DFT results

crystal, space group, method, intermediate-to-minimum plasma frequency ratio
Zn4Y3CsTe2, R-3m, DFT-r2SCAN, 8.0
CuSrPF, P4/nmm, DFT-PBEsol, 12.7